Computed values

Formula; Symmetry; Case; Theory; Remark; Result; experimental value
Pb; No. 229; -; r2SCAN; elastically unstable; density 11.1 g/cm³; Pb (Fm-3m): density 11.34 g/cm³ (cast)
PdAu3Zn4; Pmma; -; r2SCAN; -; "absorption of a small sphere in water (400 to 700 nm) 26 μm²/μm³; absorption of a small sphere in water (700 to 1350 nm) 0.87 μm²/μm³"; -
Ca2Ga2O5 (calcium gallium oxide); No. 46; holes in the valence band; r2SCAN with spin–orbit coupling; -; "Seebeck coefficient at 900 K (doping 1e+18 per cm³) 703 μV/K; Seebeck coefficient at 900 K (doping 1e+19 per cm³) 505 μV/K; Seebeck coefficient at 900 K (doping 1e+20 per cm³) 307 μV/K; Seebeck coefficient at 900 K (doping 1e+21 per cm³) 115 μV/K"; -
glassy Hf–O (33.3 at.% Hf and 66.7 at.% O); -; S_Hf, mean over sites, Fermi level at the valence band's top, against orthorhombic S8 and hcp Hf; r2SCAN; "the same calculation in HSE06 failed its lab check; a learned potential made the glass"; "formation energy (charge +2) 5.43 eV; formation energy (charge +1) 8.29 eV; formation energy (charge 0) 8.79 eV; formation energy (charge -1) 11.94 eV"; -
RbGdF4 (rubidium gadolinium fluoride); No. 123; -; r2SCAN; -; "Curie temperature 0.13 K; mean field temperature 0.34 K; Curie Weiss temperature 0.34 K; magnon bandwidth 0.058 meV"; -
Ba2Ga3Ge5 (barium gallium germanide); No. 115; -; r2SCAN; -; "field gradient Vzz (Ba) -1.25 ×10²¹ V/m²; field gradient's asymmetry (Ba) 0.49; quadrupole coupling size (Ba) 7.14 MHz; highest NQR line (Ba) 3.71 MHz"; -
Ba2Pt4GeSb3; No. 115; -; r2SCAN; -; "nearest neighbours (Pt–Ge) 2.64 Å; nearest neighbours (Pt–Sb) 2.64 Å; nearest neighbours (Ba–Ge) 3.52 Å"; -
Re3P4 (rhenium phosphide); No. 12; -; r2SCAN; -; "mean phonon frequency (Re) 162 cm-1; mean phonon frequency (P) 333 cm-1"; -
Zn2P2Se6; No. 148; electron transport; HSE06 with spin–orbit coupling; -; "Seebeck coefficient at 900 K (doping 1e+18 per cm³) -487 μV/K; Seebeck coefficient at 900 K (doping 1e+19 per cm³) -296 μV/K; Seebeck coefficient at 900 K (doping 1e+20 per cm³) -162 μV/K; Seebeck coefficient at 900 K (doping 1e+21 per cm³) -121 μV/K"; -
K2LaBiSe4; P2/m; -; DD-RSH-CAM; -; computed band gap 2.73 eV; -
ZnSc2GeO6; R3; -; r2SCAN; -; "strongest Raman line 533 cm-1; strongest Raman line percent of area 12; strongest Raman line efficiency 39 ×10⁻⁹ per cm per sr; total Raman efficiency 330 ×10⁻⁹ per cm per sr; mean electronic permittivity 4.28"; -
Ag2CdSnSe2S2; Fmm2; electrons; r2SCAN with spin–orbit coupling; The undoped crystal's own electrons and holes change the coefficient by 10 μV/K or more up to 10¹⁸ per cm³ at 600 K and up to 10¹⁹ at 900 K, and the second set's often at heavier doping and lower temperature too. Those values hang on the gap, and on giving electrons and holes the same relaxation time. r2SCAN usually makes a gap too narrow. HSE06 gives these bands a gap of 0.91 eV; "Seebeck coefficient at 900 K (doping 1e+18 per cm³) -144 μV/K; Seebeck coefficient at 900 K (doping 1e+19 per cm³) -160 μV/K; Seebeck coefficient at 900 K (doping 1e+20 per cm³) -74 μV/K"; -
stannite-type Cu2FeGeSe4; -; -; PBEsol; -; volume 21.0 Å³/atom; -
Fe5Ni6Ge (iron nickel germanide); No. 71; -; r2SCAN; -; "log moment slope with log volume 0.63; hydrostatic bulk modulus 183 GPa"; -
AgSnGe2Te4; No. 10; -; r2SCAN+rVV10; -; states at Fermi level with spin-orbit coupling 0.43 per eV per atom; -
Sr2YAgCu2O7; No. 46; -; r2SCAN+U; -; "nearest neighbours (Cu–O) 1.91 Å; nearest neighbours (Ag–O) 2.02 Å; nearest neighbours (Y–O) 2.37 Å; nearest neighbours (Sr–O) 2.43 Å"; -